Calculated properties

Within G0W0 from HSE06, Li4NbO5 (P-1, triclinic) (start: HSE06) is found to have a bandgap from single-shot GW on top of HSE06 of 2.82 eV, a minimum spin-conserving direct band gap (HSE06+G0W0) of 2.86 eV, a spin splitting of the conduction band edge (HSE06+G0W0) of 3.99 eV and an exchange splitting of the valence band maximum from G0W0 on top of HSE06 of 0.24 eV.